aluminum selenide [Cc, #9], +2% (001) biaxial strain / r2SCAN meta-GGA / longest Al bond length in the first coordination shell: 2.463 Å / ε⊥ (normal to the (001) plane): -0.719 %